DFT results

Co2NiAl (space group P4/mmm) by DFT-r2SCAN -> net magnetization 0.0 Bohr magnetons per atom
lutetium tantalum molybdenum carbide Lu2TaMoC4 (space group R-3m, rhombohedral) by DFT-r2SCAN -> net magnetization 0.0 Bohr magnetons per atom
CsMnI3 (space group P63/mmc) by r2SCAN+U -> net magnetization 0.0 Bohr magnetons per atom
Ge2TeSe (space group R-3m) by HSE06+D3 -> net magnetization 0.0 Bohr magnetons per atom
strontium hafnium tantalum oxide SrHfTa2O8 (space group P2/c, monoclinic) by DFT-HSE06 -> net magnetization 0.0 Bohr magnetons per atom
Cs3NiO6 (space group C2, monoclinic) by r2SCAN+U (remark: the magnetic order is undecided) -> net magnetization 0.3 Bohr magnetons per atom
Lu-Ni-Sn compound LuNiSn (space group Pnma, orthorhombic) by DFT-PBE -> net magnetization 0.0 Bohr magnetons per atom
Rb2Pd3Tl4 (space group R-3m) by DFT-PBEsol -> net magnetization 0.0 Bohr magnetons per atom
radium germanide Ra2Ge (space group Fm-3m, cubic) by DFT-r2SCAN -> net magnetization 0.0 Bohr magnetons per atom
sodium indium sulfide NaInS2 (space group R-3m, rhombohedral) by r2SCANh -> net magnetization 0.0 Bohr magnetons per atom
calcium rhodium ruthenium oxide Ca2RhRuO6 (space group C2/m, monoclinic) by DFT-r2SCAN -> net magnetization 0.1 Bohr magnetons per atom
Os-Ti-Al compound Os2TiAl (space group Fm-3m, cubic) by DFT-r2SCAN -> net magnetization 0.0 Bohr magnetons per atom
BaGeN2 (space group Cmce) by r2SCAN+rVV10 -> net magnetization 0.0 Bohr magnetons per atom
CeFeCoP2 (space group I-4m2) by DFT-r2SCAN -> net magnetization 0.2 Bohr magnetons per atom
cerium vanadium nitride Ce3V2N6 (space group I4/mmm, tetragonal) by DFT-r2SCAN -> net magnetization 0.0 Bohr magnetons per atom
strontium ruthenium oxide SrRu2O6 (space group P-31m, trigonal) by DFT-r2SCAN -> net magnetization 0.0 Bohr magnetons per atom
Al2SiO4F2 (space group Fdd2, orthorhombic) by DFT-r2SCAN -> net magnetization 0.0 Bohr magnetons per atom
RbF·H2O (space group Pnma) by DFT-r2SCAN -> net magnetization 0.0 Bohr magnetons per atom
KFeIO6 (space group P312) by r2SCAN+U (remark: the magnetic order is undecided) -> net magnetization 0.4 Bohr magnetons per atom
lanthanum hafnium nitride LaHfN3 (space group Pmmn, orthorhombic) by DFT-r2SCAN -> net magnetization 0.0 Bohr magnetons per atom
magnesium gallium niobium oxide Mg2GaNbO6 (space group R3, rhombohedral) by DFT-r2SCAN -> net magnetization 0.0 Bohr magnetons per atom
Li-Lu-Al compound LiLuAl2 (space group Fm-3m, cubic) by DFT-r2SCAN -> net magnetization 0.0 Bohr magnetons per atom
Li4Ru (space group I4/m) by DFT-r2SCAN -> net magnetization 0.0 Bohr magnetons per atom
PrW2B6 (space group Immm) by DFT-PBE (remark: 4f moments left out) -> net magnetization 0.0 Bohr magnetons per atom